| Formula | Space group | Theory | Result |
|---|---|---|---|
| PtGaTaTe5 | P31m, trigonal | r2SCAN+rVV10 | cell volume (48 atoms) 1322 Å³ |
| CaMnPd2O6 | C2/m, monoclinic | r2SCAN+U | cell volume (20 atoms) 265.6 Å³ |
| AsNO | Cc | GGA-PBEsol | cell volume 181.9 Å³; number of atoms in the cell 12 |
| FePtNi2 | P4/mmm, tetragonal | EAM (force field) | cell volume (Z = 1) 46.36 Å³ |